First-principles data

calcite-type AlBO3 by r2SCAN meta-GGA => D_calc 3.60 g/cm^3, signed distance to the hull of all other phases (positive above) 2 meV/atom, cohesion energy 6.62 eV/atom
Y5Mg4Ru intermetallic [P4/mmm, tetragonal] by r2SCAN meta-GGA => D_calc 4.12 g/cm^3